First-principles data

At the r2SCAN with HSE06 band edges level, Ag on Bi's site in Ag3BiO3 (I41) (site 8b at 0.1 0.78 0.63, in equilibrium with the phases into which the crystal would decompose) shows an energy of defect formation with the Fermi level at the gap centre of 0.58 eV.
At the r2SCAN+rVV10 level, Bi2O3(010) on cubic ZnS(110) shows a separation work of 0.600 J m-2, a minimum interfacial distance of 1.96 Å and a potential step due to the interface dipole of -1.25 eV.
According to r²SCAN, Li16Nb2ON8 (#148) has a one-dimensional rms displacement of Li atoms at 298 K of 0.107 Å, a one-dimensional rms displacement of Nb atoms at 298 K of 0.058 Å, a one-dimensional rms displacement of O atoms at 298 K of 0.077 Å and a one-dimensional rms displacement of N atoms at 298 K of 0.078 Å.
According to r²SCAN, Pd2ZnAl4 (P4/mmm) has an ε2 at 0.5 eV excluding the intraband (Drude) term of 50, an ε2 at 0.75 eV excluding the intraband (Drude) term of 20, an ε2 at 1 eV excluding the intraband (Drude) term of 18, an ε2 at 1.25 eV excluding the intraband (Drude) term of 16, an ε2 at 1.5 eV excluding the intraband (Drude) term of 13 and an ε2 at 2 eV excluding the intraband (Drude) term of 16.
According to PET-MAD-S 1.6 (machine-learned potential), In4NP2Bi (#156) has an atomic volume of 25.4 A^3/atom.
At the r²SCAN level, rhombohedral EuOF (at 300 K) shows a lattice heat conductivity of 8.3 W/(m K), a phonon thermal conductivity of the isotopically pure crystal of 8.4 W/(m K), a phonon thermal conductivity κph in grains of size 100 nm of 5.4 W/(m K), a phononic thermal diffusivity of 3.3 mm²/s, a heat capacity at constant volume (Cv) of 2.54 MJ/(m³ K) and an anharmonic phonon linewidth as a percentage of phonon frequency (weighted by heat capacity) of 2.1.
According to r²SCAN, ScZrZn6 (P-6m2) has a single-crystal elastic constant C11 of 126 GPa, a single-crystal elastic constant C12 of 106 GPa, a single-crystal elastic constant C13 of 60.4 GPa, a single-crystal elastic constant C33 of 198 GPa and a single-crystal elastic constant C44 of 47.1 GPa.
At the r²SCAN level, Na4TeBr2 (Cmmm) shows a G-modulus of 6 GPa and a Young's modulus of 15 GPa.
According to r2SCAN+D3(BJ), the (100) surface of ScAlO3 perovskite (Pnma) (5.2 Å film) has a surface energy per unit area of 2.05 J m-2.
At the r2SCAN + spin-orbit coupling level, positive charge carriers (holes) in hexagonal GeSb2Te4 (#166) (remark: The undoped crystal's own electrons and holes change the coefficient by 10 μV/K or more up to 10¹⁸ per cm³ at 300 K, up to 10¹⁹ at 600 K and up to 10²⁰ at 900 K, and the second set's often at heavier doping and lower temperature too. Those values hang on the gap, and on giving electrons and holes the same relaxation time. r2SCAN usually makes a gap too narrow. HSE06 gives these bands a gap of 0.21 eV) shows a maximum power factor per unit relaxation time (PF/τ) for Seebeck magnitudes ≥ 100 μV/K at 300 K of 18 ×10¹⁰ W/(m K² s).
According to r2SCAN+rVV10, CaAgBi (P63mc) has a mean atoms-in-molecules (AIM) basin volume for Ca of 14.9 Å3, a mean atoms-in-molecules (AIM) basin volume for Ag of 25.3 Å3 and a mean atoms-in-molecules (AIM) basin volume for Bi of 38.0 Å3.
At the r2SCAN with spin-orbit coupling in second variation level, intermetallic Y2Fe3Ir (#166) shows an orbital moment mL of the most magnetic atom calculated with r²SCAN of 0.072 Bohr magnetons.
According to r2SCAN + spin-orbit coupling, intermetallic CrCo3Ni4 (#139) has an orbital magnetic moment of nickel with spins along c of 0.032 Bohr magnetons and an orbital moment μL of Ni for spins parallel to the a axis of 0.025 Bohr magnetons.
According to r²SCAN, cerium cobalt boride (CeCo3B2) (#191) has a free-carrier plasma frequency of 2.90 eV, an RMS Fermi velocity of 2.86 ×10⁵ m/s, a ρλ of 21.1 ×10⁻¹⁶ Ω m², a minimum plasma frequency of 2.24 eV, a maximum plasma frequency of 3.90 eV and a ρ × λ (best axis) of 12.1 ×10⁻¹⁶ Ω m².
According to r²SCAN, Ta5Si3 on Si(111), with segregated In has an interfacial energy of 1.40 J m-2.
At the r2SCAN+rVV10 level, non-crystalline Al0.6Hf0.28Si0.12O1.035N0.443 (remark: a learned potential made the glass) shows a harmonic vibrational heat capacity per unit mass at 500 K of 0.565 kJ/(kg K) and a harmonic vibrational heat capacity per unit mass at 600 K of 0.593 kJ/(kg K).
According to HSE, tungsten aluminum gallium carbide (W6AlGa2C3) (#8) has an atomic volume of 12.9 A^3/atom.
According to r2SCAN+rVV10, C3H10N2O2 (#33) has a splitting of the top two valence bands of 0.00 eV.
According to HSE06 + spin-orbit coupling, the GaSb/Al0.625Ga0.375Sb heterojunction, pseudomorphic on GaSb(001) has a conduction-band offset (Al0.625Ga0.375Sb minus GaSb) of 0.436 eV, a valence-band offset (GaSb minus Al0.625Ga0.375Sb) of 0.277 eV, a theoretical Eg(GaSb) of 0.589 eV and a theoretical Eg(Al0.625Ga0.375Sb) of 1.30 eV.
At the r²SCAN level, Y2HfN3 (Immm) shows an electric field gradient Vzz at Y of -2.67 ×10²¹ V/m², a ηQ(Y) of 0.85, an electric field gradient Vzz at Hf of 17.8 ×10²¹ V/m², a ηQ(Hf) of 0.25, a Hf quadrupolar coupling constant CQ (absolute value) of 1452 MHz and a highest pure quadrupole resonance frequency of hafnium of 309 MHz.
At the r²SCAN level, the yavapaiite-type BaHf(PO4)2(101) surface (O termination above O and 2 O) shows a surface energy per unit area of 0.69 J m-2.
At the r²SCAN level, CaIn2SiO6 (#9) (-3.6% biaxial strain in the (001) plane, other dimensions held) shows an E_strain of 27.27 meV atom⁻¹ and a mean in-plane stress (negative in compression) of -9.577 GPa.
At the HSE level, thallium samarium thulium selenide (Tl3Sm2TmSe6) (#12) (remark: 4f levels left out) shows a theoretical direct gap Eg^dir of 2.19 eV, a theoretical energy gap including spin-orbit interaction of 1.62 eV and a theoretical direct gap Eg,dir with spin-orbit coupling included of 2.01 eV.
At the HSE level, an aluminum-on-magnesium substitution in magnesium zinc oxide (MgZn3O4) (#31) shows a (+/0) CTL above the VBM of 3.15 eV and a (+/0) CTL below the CBM of 0.06 eV.